Q: What does r2SCAN give for Ca2RhZn6 (space group P-3m1, #164)?
A: The unit cell volume (Z = 1) is 160.7 Å³.

Task: estimate the PBEsol result for NpCl3 (space group P63/m).
Answer: unit cell volume (8 atoms) 192.6 Å³

Task: estimate the PBEsol result for MgZn3S2Te2 (space group R3m).
Answer: unit cell volume (hexagonal axes) 585.9 Å³ and number of formula units Z 3

Q: What does optB88-vdW give for AlPSiS (space group P3m1, #156)?
A: The unit cell volume is 85.83 Å³ and the number of formula units Z is 1.